Simulation summary

formula	space group	functional	result
Sr4ScIn5	P4/mmm	DFT-r2SCAN	conventional cell volume 307.9 Å³; number of atoms in the cell 10
HfMnSi	Pnma	PET-OMat-S (machine-learned potential)	unit cell volume (12 atoms) 181.6 Å³; volume per atom 15.13 Å³